Simulation summary

With r2SCAN, we obtain for wurtzite-derived Zn₂PN₃ (remark: signs depend on the cell's orientation) a second-harmonic coefficient (d32) of -4.01 pm/V, a second-harmonic coefficient (d31) of -2.92 pm/V and a second-harmonic coefficient (d33) of 2.74 pm/V.
Calculations on rhombohedral AlAgMg₆Ba₂ in R3̄m with r2SCAN yield a plasma frequency of 2.80 eV, a rms Fermi velocity of 4.38 ×10⁵ m/s, a resistivity times mean free path of 28.2 ×10⁻¹⁶ Ω m², a lowest plasma frequency of 2.09 eV, a highest plasma frequency of 3.10 eV and a resistivity times mean free path along best axis of 23.6 ×10⁻¹⁶ Ω m².
With GFN1-xTB (tight binding), we obtain for rhombohedral Al₄As₃Sb in R3m (in the Ga₄As₃Sb lattice) a lowest optical phonon at the zone centre (negative if imaginary) of 29.55 cm⁻¹.
With SCAN+rVV10, we obtain for trigonal ScSiS₃ in P3̄1m a calculated band gap of 1.35 eV.
Calculations on monoclinic Mo₃Ni₂K₂O₁₂ in P2₁/c with r²SCAN+U shifted to the HSE06 gap yield an onset of direct absorption at 1 per μm of 4.48 eV, a calculated onset above band gap of 0.14 eV, an onset of direct absorption at 10 per μm of 4.81 eV, a direct absorption at 589 nm of 0.00 per μm and an efficiency of an ideal solar cell 0.5 μm thick by direct absorption of 0.0 %.
Calculations on monoclinic Li₂K₃F₇ in P2/m with HSE06 yield a calculated gap of one spin of 8.95 eV.
Calculations on monoclinic EuSr₂SbO₆ in P2₁/c with r2SCAN yield a formation energy of -2.74 eV/atom.
Calculations on cubic InFeRuNb in F4̄3m with LAK yield a volume of 15.8 Å³/atom.
With r2SCAN, we obtain for cubic Sc₃S₄ in Pm3̄m a volume of 19.6 Å³/atom.
Calculations on a tetragonal Ga₂Nb₃(110) slab in P4/mbm (half a layer of Nb₂Ga₂ termination above Ga) with r2SCAN yield a tensile surface stress averaged over directions of 2.3 N/m.
With PBEsol, we obtain for a neutral Sr-on-La antisite in SrLaPSe in R3m (28-atom cell) (remark: doubtful) a net spin moment of the cell of 0.189 μB and a largest spin moment on one atom of 0.013 μB.
Calculations on tetragonal Cu₂TiSb in P4/mmm with PBEsol yield a lowest optical phonon at the zone centre (negative if imaginary) of 98.76 cm⁻¹, a resistivity from phonons at 300 K (in the basal plane) of 14.52 μΩ cm, a resistivity from phonons at 300 K (along c) of 24.25 μΩ cm, an electron-phonon coupling constant λ of 0.234 and an electrons' mean free path at 300 K of 8.611 nm.
With r2SCAN, we obtain for NdAg2Si2 in I4/mmm a resistivity at 300 K of 13.0 μΩ cm.
Calculations on hexagonal Sn₃Y₂La₃ in P6₃/mcm with r2SCAN yield a bulk modulus of 52 GPa.
With r2SCAN, we obtain for trigonal ZnRhTi in P3̄m1 a states at the Fermi level per eV per atom of its element (Ti 3d) of 0.59, a states at the Fermi level per eV per atom of its element (Rh 4d) of 0.43 and a states at the Fermi level per eV per atom of its element (Zn 3d) of 0.006.
With r²SCAN+rVV10, we obtain for C17H20O in Cc a bulk modulus of 11 GPa.
With r²SCAN+rVV10, we obtain for rhombohedral RhMgBa₂ in R3m a volume of 38.1 Å³/atom.
Calculations on hexagonal Cu₃Ti₂Si in P6₃/mmc with r2SCAN yield a magnetisation of 0.40 T and a spin polarisation at Fermi level of 10 %.
Calculations on triclinic Mn₅Zn₆Ge₂SiN₁₄ in P1 (double counting: fixed, bands: r2scan, kelvin: 600, wavelength: 5000) with r²SCAN+DMFT at 600 K with no U on the anions and a fixed double counting, paramagnetic, from the conductivity under 0.5 eV yield a plasma energy of the conductivity under 0.5 eV by DMFT of 2.35 eV.
Calculations on rhombohedral Ni₂Fe₃ in R3̄m with r2SCAN yield an interband ε2 (3 eV) of 16 and an interband ε2 (5 eV) of 6.1.
With r²SCAN+rVV10 shifted to the HSE06 gap, we obtain for monoclinic Sn₃Te₂I₂ in C2/m a refractive index at long wavelengths of 4.01, an electronic permittivity of 16.1, a refractive index at 589 nm of 5.16, a birefringence at long wavelengths of 0.996, a birefringence at 589 nm of 1.221 and an onset of direct absorption at 1 per μm of 1.05 eV.
Calculations on ZrTeH2 in R3m with HSE06 yield a calculated smallest direct gap of 1.162 eV.
Calculations on tetragonal AlGa₂AgCa in I4̄m2 with r2SCAN yield a resistivity times mean free path along worst axis of 14.4 ×10⁻¹⁶ Ω m².
With r2SCAN, we obtain for a tetragonal Sn₃Ge₂Si(100) slab in I4̄m2 (slab thickness 8.6 Å, H-passivated) a distance between the film's outermost nuclei other than H of 6.418 Å and a shortest distance between two atoms other than H of 2.590 Å.
Calculations on tetragonal Zn₅TiMg₄ in P4/mmm with r2SCAN yield an electrons per atom (filled shells, Ti 3d) of 3.3, a band centre from the Fermi level (filled shells, Ti 3d) of -1.32 eV, an electrons per atom (filled shells, Zn 3d) of 10 and a band centre from the Fermi level (filled shells, Zn 3d) of -7.61 eV.
Calculations on Co12Ni in R-3 (u: 6.7, double counting: fixed, bands: pbesol, kelvin: 600) with PBEsol+DMFT at 600 K with U = 6.7 eV and a fixed double counting, paramagnetic yield a paramagnet's gap by DMFT of 0.0 eV, a mass enhancement by DMFT of 2.16, an electronic heat capacity coefficient γ by DMFT, per formula unit of 171.4 mJ/(mol K²), a paramagnet's largest lasting local moment along one axis by DMFT of 0.75 μB and a largest instantaneous local moment along one axis by DMFT of 1.62 μB.
With r²SCAN+rVV10 with HSE06 band edges, we obtain for O on S's site in NbS3 in P21/c (site 4e at 0.38 0.16 0.59) a unpaired electrons (charge +1) of 1 and a unpaired electrons (charge -1) of 1.
Calculations on monoclinic V₅KS₈ in Cm with r2SCAN yield an energy above hull of 0.0 meV/atom, a cohesive energy of 4.71 eV/atom and a density of 3.57 g/cm³.
With PBEsol, we obtain for orthorhombic Pa₃ThC₄ in Cmmm a volume of 16.5 Å³/atom.
Calculations on tetragonal AlRuSc₂ in P4/mmm with r2SCAN yield a nearest neighbours (Sc–Ru) of 2.77 Å and a nearest neighbours (Sc–Al) of 2.94 Å.
Calculations on tetragonal La₅SiTe₄ in I4/m with r²SCAN+rVV10 yield a colour CIELAB (L*) of 57, a colour CIELAB (a*) of 0.00, a colour CIELAB (b*) of -2 and a colour CIELAB (C*) of 2.
Calculations on LaIn2Ge2 in P-3m1 with r2SCAN yield a unscreened plasma energy of free electrons of 3.62 eV, a least unscreened plasma energy over polarisations of 1.52 eV, a lowest plasmon of 13.21 eV, a sunlight absorbed by an opaque piece of 45 %, a daylight through a 10 nm film of 19 % and a width of hyperbolic range of 0.00 eV.